Mg1 Pt1 Sc1 [Pnma, No. 62] was studied in r2SCAN, where its total magnetic moment per formula unit equals 0.00 μB. Within r2SCAN, Rb2FeF6 [I4/mmm] is found to have a total magnetic moment per formula unit of 4.00 μB. Be4 Co1 Ti1 [Cmmm, No. 65] was studied in r2SCAN, where its total magnetic moment per formula unit equals 0.00 μB. θ-Ni2Si [P63/mmc] was studied in r2SCAN, where its total magnetic moment per formula unit equals 0.00 μB. Within r²SCAN+rVV10, As1 Ga1 Na1 Sb1 Sr3 Te2 [P2_1/c, No. 14] is found to have a total magnetic moment per formula unit of 0.00 μB. Within r2SCAN, Ba1 Cs1 F22 H6 N1 Si2 [P1, No. 1] is found to have a total magnetic moment per formula unit of 0.00 μB. Within r²SCAN+rVV10, Hf2 N5 Sc3 [I4/mmm, No. 139] is found to have a total magnetic moment per formula unit of 0.00 μB. Within HSE06, Mn3Ta2O8 [I41/a] (remark: in its own antiferromagnetic order) is found to have a total magnetic moment per formula unit of 0.00 μB. Within PBEsol, Co1 Ge2 Ni1 [P4/mmm, No. 123] is found to have a total magnetic moment per formula unit of 0.44 μB. C2 Mg1 O6 Pb1 [R-3c, No. 167] was studied in r2SCAN, where its total magnetic moment per formula unit equals 0.00 μB. Within HSE06, Ba1 F8 O2 V2 [I-42d, No. 122] is found to have a total magnetic moment per formula unit of 0.00 μB. Within PBEsol, Al3 Ge4 Tb2 [Cmce, No. 64] (remark: 4f moments left out) is found to have a total magnetic moment per formula unit of 0.00 μB.